First-principles data

When TaNb$_3$O$_8$F$_4$ (Pmm2) is calculated with DFT-PBEsol, the cell volume (16 atoms) is 240.5 Å³.
We ran r²SCAN+rVV10 on cesium lanthanum titanium sulfide (CsLaTiS$_4$) (P2$_1$/m) and found that its unit cell volume (14 atoms) is 412.2 Å³.
We ran MACE-MPA-0 (machine-learned potential) on ScZr3 (Pmm2) and found that its volume of the conventional unit cell is 93.02 Å³, its number of formula units Z is 1 and its volume per atom is 23.26 Å³.
We ran DFT-PBEsol on KScIn2Br6 (R3) and found that its volume of the unit cell (hexagonal axes, 30 atoms) is 1044 Å³.
We ran DFT-r2SCAN on titanium aluminum carbide (Ti$_6$AlC$_4$) (Cmcm) and found that its cell volume V is 531.5 Å³ and its number of atoms in the cell is 44.
We ran DFT-r2SCAN on sodium tungsten oxide (Na$_2$W$_3$O$_{10}$) (I4/mmm) and found that its cell volume (30 atoms) is 364.8 Å³.
We ran DFT-r2SCAN on Cs$_2$PoI$_6$ (I4/m) and found that its unit cell volume is 864.2 Å³ and its number of formula units Z is 2.
We ran DFT-r2SCAN on La2SiO5 (P21/c) and found that its volume of the unit cell is 469.4 Å³ and its number of atoms in the cell is 32.
We ran PET-OMat-S (machine-learned potential) on Ag$_6$S$_2$Se (I4/mmm) and found that its unit cell volume is 377.0 Å³ and its number of formula units Z is 2.
We ran PET-OMat-S (machine-learned potential) on gold tin antimonide (AuSn$_4$Sb$_5$) (Fmmm) and found that its unit cell volume (Z = 4) is 1134 Å³ and its volume per atom is 28.34 Å³.
We ran DFT-HSE06 on calcium cobalt oxide (Ca$_2$CoO$_4$) (P2$_1$/c) and found that its cell volume V (Z = 4) is 367.9 Å³.
When BiSbSeTe$_2$ (Cm) is calculated with r²SCAN+D3(BJ), the conventional cell volume is 640.5 Å³ and the number of formula units Z is 4.
We ran DFT-r2SCAN on SrPd$_2$GeP (I4mm) and found that its unit cell volume (Z = 2) is 187.1 Å³ and its volume per atom is 18.71 Å³.
We ran DFT-r2SCAN on rhodium copper telluride (RhCuTe$_4$) (P2/m) and found that its volume of the unit cell is 154.7 Å³ and its number of atoms in the cell is 6.
When lead metavanadate (C2/m) is calculated with r²SCAN+rVV10, the unit-cell volume is 261.0 Å³, the number of formula units Z is 2 and the volume per atom is 14.50 Å³.
We ran DFT (LDA) on Ga$_4$AsP$_3$ (Amm2) and found that its cell volume (16 atoms) is 348.0 Å³.